Within DFT (r2SCAN), Cs2NaAg3F12 (R-3) is found to have a Cs 5p electron count per atom (filled states) of 6.0, an occupied Cs 5p band centre relative to the VBM of -4.41 eV, an Ag 4d electron count per atom (filled states) of 8.9, an occupied Ag 4d band centre relative to the VBM of -2.89 eV, a F 2p electron count per atom (filled states) of 5.6 and an occupied F 2p band centre relative to the VBM of -1.89 eV.

Within r2SCAN+U+rVV10, CsZnMnCl₅ (C2/c, #15) is found to have a Cl 3p electron count per atom (filled states) of 5.7 and an occupied Cl 3p band centre relative to the VBM of -1.94 eV.

Within DFT (r2SCAN), La₂MgSi₂ (P4/mbm, #127) is found to have a La 5d electron count per atom (filled states) of 2.3, a La 5d-band center vs. EF (occupied states) of -1.88 eV, a La 4f electron count per atom (filled states) of 0.1, a La 4f-band center vs. EF (occupied states) of -1.40 eV, a Si 3p electron count per atom (filled states) of 3.1 and a Si 3p-band center vs. EF (occupied states) of -2.13 eV.

Within r2SCAN+rVV10, RbKSn₂As₂ (P3m1, #156) is found to have a Rb 4p electron count per atom (filled states) of 6.0, an occupied Rb 4p band centre relative to the VBM of -12.34 eV, a K 3p electron count per atom (filled states) of 6.0, an occupied K 3p band centre relative to the VBM of -14.86 eV, a Sn 5s electron count per atom (filled states) of 1.6 and an occupied Sn 5s band centre relative to the VBM of -6.68 eV.